{"formula": "hexagonal TiCrN2", "sg": "P-6m2", "xc": "DFT-PBEsol", "conventional cell volume [Å³]": 40.25, "number of atoms in the cell": 4, "volume per atom [Å³]": 10.06}
{"formula": "tetragonal HfFeCoSi", "sg": "P4_222", "xc": "PET-OMat-S (machine-learned potential)", "unit cell volume (16 atoms) [Å³]": 210.0}
{"formula": "Ta3Te2", "sg": "Aem2", "xc": "DFT-PBE", "volume of the unit cell (Z = 8) [Å³]": 1079}
{"formula": "trigonal SnGe", "sg": "P-3m1", "xc": "DFT-r2SCAN", "conventional cell volume [Å³]": 116.1, "number of formula units Z": 2, "volume per atom [Å³]": 29.01}
{"formula": "monoclinic IGZO (ZnInGaO4)", "sg": "C2/m", "xc": "DFT-r2SCAN", "unit cell volume [Å³]": 326.2, "number of atoms in the cell": 28, "volume per atom [Å³]": 11.65}
{"formula": "cubic Rb2LiYF6", "sg": "Fm-3m", "xc": "N12", "cell volume V [Å³]": 617.1, "number of atoms in the cell": 40}
{"formula": "cubic Ta3Nb", "sg": "Fm-3m", "xc": "DFT-r2SCAN", "cell volume [Å³]": 289.4, "number of formula units Z": 4}
{"formula": "GeSi6C6Sn", "sg": "R3m", "xc": "MACE-MPA-0 (machine-learned potential)", "unit-cell volume (hexagonal axes) [Å³]": 522.3, "number of atoms in the cell": 42}
{"formula": "rhombohedral Mo2CoPtAl8", "sg": "R3", "xc": "PET-OMat-S (machine-learned potential)", "cell volume (hexagonal axes, Z = 3) [Å³]": 536.7}
{"formula": "Cd2SeTe", "sg": "R-3m", "xc": "DFT (LDA)", "unit cell volume (hexagonal axes) [Å³]": 290.8, "number of atoms in the cell": 12}
{"formula": "Y2CuAgSe4", "sg": "Pm", "xc": "DFT-PBEsol", "cell volume (8 atoms) [Å³]": 188.8}
{"formula": "monoclinic silicon(IV) oxide (SiO2)", "sg": "Cc", "xc": "DFT-r2SCAN", "unit cell volume [Å³]": 361.3, "number of atoms in the cell": 24, "volume per atom [Å³]": 15.05}
{"formula": "NbPt", "sg": "P4/nmm", "xc": "rSCAN", "unit cell volume (4 atoms) [Å³]": 66.13}
{"formula": "orthorhombic Ag2SbTe2Se", "sg": "Cmc2_1", "xc": "DFT-r2SCAN", "unit-cell volume (24 atoms) [Å³]": 738.8}
{"formula": "Na3Cr2NpSe6", "sg": "C2/m", "xc": "DFT-r2SCAN", "volume of the conventional unit cell [Å³]": 546.0, "number of formula units Z": 2}
{"formula": "tetragonal NbW2Re4", "sg": "I4mm", "xc": "DFT-r2SCAN", "unit-cell volume (14 atoms) [Å³]": 217.9}
{"formula": "orthorhombic BaCaTi2O6", "sg": "Amm2", "xc": "SevenNet-l3i5+D3(BJ) (machine-learned potential)", "cell volume [Å³]": 246.7, "number of formula units Z": 2}
{"formula": "triclinic LiOH·3H2O", "sg": "P1", "xc": "r2SCAN+rVV10", "unit-cell volume (12 atoms) [Å³]": 81.12, "volume per atom [Å³]": 6.760}
{"formula": "wurtzite-stannite Cu2HgGeS4", "sg": "Pmn2_1", "xc": "DFT-r2SCAN", "unit cell volume (Z = 2) [Å³]": 318.4}
{"formula": "CuS", "sg": "R-3m", "xc": "DFT-r2SCAN", "volume of the unit cell (hexagonal axes) [Å³]": 215.8, "number of formula units Z": 6}
{"formula": "monoclinic Ba2GeSe4", "sg": "P2_1/m", "xc": "DFT-r2SCAN", "volume of the conventional unit cell [Å³]": 442.1, "number of formula units Z": 2}
{"formula": "trigonal Mg2Hf4CN", "sg": "P-3m1", "xc": "MACE-MPA-0 (machine-learned potential)", "conventional cell volume [Å³]": 140.3, "number of atoms in the cell": 8}
{"formula": "cubic caesium lead bromide", "sg": "Pm-3m", "xc": "DFT-r2SCAN", "unit cell volume [Å³]": 209.2, "number of atoms in the cell": 5}
{"formula": "cubic LiIr2Be", "sg": "Fm-3m", "xc": "DFT-PBE", "conventional cell volume (Z = 4) [Å³]": 182.4, "volume per atom [Å³]": 11.40}
{"formula": "monoclinic Cu2HgSnS3Te", "sg": "Cm", "xc": "DFT-PBEsol", "unit cell volume (16 atoms) [Å³]": 365.4}
{"formula": "tetragonal Ag2F3", "sg": "P4/mmm", "xc": "DFT-PBEsol", "volume of the conventional unit cell [Å³]": 86.98, "number of atoms in the cell": 5}
{"formula": "tetragonal YCoGa5", "sg": "P4/mmm", "xc": "DFT (LDA)", "unit cell volume (Z = 1) [Å³]": 112.5, "volume per atom [Å³]": 16.08}
{"formula": "hexagonal NiCu6In", "sg": "P-6m2", "xc": "PET-OMat-S (machine-learned potential)", "conventional cell volume (Z = 1) [Å³]": 103.1}
{"formula": "cubic ZrIn6", "sg": "Fm-3m", "xc": "DFT (LDA)", "volume of the conventional unit cell (Z = 4) [Å³]": 671.0, "volume per atom [Å³]": 23.96}
{"formula": "InGaAl2P4", "sg": "Amm2", "xc": "GFN1-xTB (tight binding)", "conventional cell volume [Å³]": 363.8, "number of formula units Z": 2}
{"formula": "orthorhombic Ta2VW3", "sg": "Cmmm", "xc": "DFT-PBEsol", "conventional cell volume [Å³]": 189.7, "number of formula units Z": 2}
{"formula": "cubic Sr2NiMnO6", "sg": "Fm-3m", "xc": "r2SCAN+U", "volume of the conventional unit cell (40 atoms) [Å³]": 451.6}